First-principles data

[HSE06] Mg19OsS20 (space group Pmmm): theoretical band gap = 1.80 eV
[TASK] C6H10Cl4N4Sn (space group P-1, triclinic), P = 1 GPa: theoretical band gap = 2.29 eV
[HSE06] Cs2AgGdBr6 (space group Fm-3m, cubic): theoretical band gap = 4.54 eV
[HSE06] Na2ZnMnO4 (space group P2/m): theoretical band gap = 2.22 eV
[LDA] Cu3AsS4 (space group P-43m, cubic): theoretical band gap = 0.00 eV; vs lab value: Cu3AsS4 (phase not stated): band gap 1.24 eV (298 K)
[HSE06] K2CrCl3F (space group Immm): theoretical band gap = 2.64 eV
[HSE06] HfPbGe2O8 (space group Cmmm, orthorhombic): theoretical band gap = 2.53 eV
[HSE06] LaAuPb (space group P6_3/mmc, hexagonal): theoretical band gap = 0.00 eV